Simulation summary

rVV10 gives Si substituting for As (site 1 of 4) in anorpiment (As2S3) (P-1) (1 in 16) a total spin magnetic moment of the cell of 1 μB and a maximum site-projected spin moment of 0.221 μB.

r2SCAN+U+rVV10 gives AuMnTl₂Br₆ (P1, #1) an energy above the convex hull of 92 meV per atom, a ρ_calc of 6.40 g/cm³ and a DFT+SOC formation energy of -0.707 eV per atom.

r2SCAN+rVV10 predicts that C8H10ClN3O2 (P-1) has a shortest H–N distance of 1.02 Å, a shortest C–H distance of 1.08 Å, a shortest C–O distance of 1.23 Å, a shortest C–N distance of 1.32 Å, a minimum C–C interatomic distance of 1.38 Å and a shortest H–Cl distance of 2.12 Å.

HSE gives RhAlMo₂ (P4/mmm, #123) a calculated E_gap of 0.00 eV.

r2SCAN + SOC predicts that strontium chromate (SrCrO₄) (Cmcm, #63) has a spin splitting ΔE_VB of 0.00 meV, a valence-band spin-splitting coefficient α of 0.00 eV Å, a SOC-induced conduction-band spin splitting of 0.00 meV and a coefficient α of the linear-in-k spin splitting in the conduction band of 0.00 eV Å.

r²SCAN gives the (0001) facet of Pd₂Zr₂N (P3̄m1, #164) a γ_surf of 0.99 J/m^2.

r2SCAN+rVV10 with HSE06 band edges gives GaS/Sb₂Te₂Se bilayer (remark: this method failed a lab check: barrier for holes) an E_v(Sb₂Te₂Se) - E_v(GaS) of 1.61 eV.

r²SCAN gives ZrTaGa2 (Pnma) an unscreened free-carrier plasma energy ħω_p of 3.35 eV, a minimum unscreened plasma energy over polarizations of 2.83 eV, a position of the lowest plasmon resonance of 17.18 eV, a fraction of incident sunlight absorbed by an opaque specimen of 46 %, a visible light transmission (VLT) through a 10 nm film of 24 % and a width of the hyperbolic frequency range of 0.00 eV.

r²SCAN predicts that the (100) facet of In₃Gd (Pm3̄m, #221) (top layer GdIn, then 2 In) has a vacuum work function of 3.30 eV.

r2SCAN shifted to the HSE06 gap + SOC predicts that HgSrBaSb₂ (Cmc2₁, #36) has a refractive index n_a at 589 nm of 4.47, a refractive index along the b axis at 589 nm of 4.28 and a c-axis refractive index at 589 nm of 4.37.

HISS predicts that C10H6Ga2F4N4 (C2/m) (+1.5% uniaxial strain along [001]) has an average electron effective mass of 2.82 m_e.

r2SCAN+rVV10 predicts that CeCa₂LiTe₄ (P2/m, #10) has an average electron effective mass of 0.56 m_e.

r2SCAN+rVV10 predicts that MnSr₂SbSe₅ (Cmc2₁, #36) has a Sb quadrupolar coupling constant C_Q (absolute value) of 146 MHz and a highest ν_NQR(Sb) of 43.9 MHz.

HSE predicts that electrons in the conduction band of thulium aluminum borate (TmAl₃(BO₃)₄) (R32, #155) has a S at carrier concentration 1e+18 cm⁻³ and T = 300 K of -659 μV/K, a S at carrier concentration 1e+19 cm⁻³ and T = 300 K of -462 μV/K, a S at carrier concentration 1e+20 cm⁻³ and T = 300 K of -268 μV/K and a S at carrier concentration 1e+21 cm⁻³ and T = 300 K of -102 μV/K.

DFT-LDA predicts that LiNa₂PSe₄ (I4̄, #82) has a formation enthalpy of -0.78 eV per atom.

r²SCAN gives MoWZn₂N₄ (P6̄m2, #187) a hole effective mass m_h* harmonically averaged over directions of 0.726 m_e.

r²SCAN gives a disordered solid solution of Pt₃In₀.₇₅Mn₀.₂₅ (Pm3̄m, #221) a mean separation between nearest-neighbor platinum and indium atoms of 2.83 Å and a mean separation between nearest-neighbor platinum and manganese atoms of 2.79 Å.

r²SCAN predicts that AgPtPdSc (Pmmm, #47) has a plasma frequency ω_p of 3.09 eV, an rms electron group velocity at E_F of 6.30 ×10⁵ m/s, a resistivity–mean free path product (ρλ) of 36.8 ×10⁻¹⁶ Ω m², an ω_p,min of 2.78 eV, a plasma frequency along the direction where it is highest of 3.26 eV and a ρ × λ (best axis) of 31.6 ×10⁻¹⁶ Ω m².

OFR2 gives VCsN₂ (I4₁/amd, #141) a V/N of 17.9 Å3/atom.

r²SCAN gives Ca₂SO₆H₂ (C2/c, #15) an elastic tensor component C44 of 25.8 GPa, an elastic tensor component C55 of 21.3 GPa, an elastic tensor component C66 of 34.4 GPa, an elastic tensor component C15 of 4.3 GPa, an elastic tensor component C25 of -7.2 GPa and an elastic tensor component C35 of 8.5 GPa.

r²SCAN predicts that BaAsF5 (P-1) has a bulk modulus of 33 GPa.

r²SCAN gives Al₇Ag₂Y₂Sr (R3̄m, #166) a mean atoms-in-molecules (AIM) charge on Sr of 1.33 e, a mean atoms-in-molecules (AIM) charge on Y of 1.43 e, a mean atoms-in-molecules (AIM) charge on Ag of -1.24 e and a mean atoms-in-molecules (AIM) charge on Al of -0.24 e.

r2SCAN+rVV10 with HSE06 band edges gives P4/nmm CaHI(001) on Pnma SrHfO3(010) an E_v(CaHI) - E_v(SrHfO₃) of -0.57 eV and an E_c(CaHI) - E_c(SrHfO₃) of -2.39 eV.

r2SCAN+U gives the (011̄2) facet of MnZrB₂O₆ (R3̄, #148) (top layer a half-occupied layer of O, then a half-occupied layer of B₂O₂, a half-occupied layer of O and MnZr) an outward shift δz of outer O atoms with respect to mid-slab of -1.88 Å.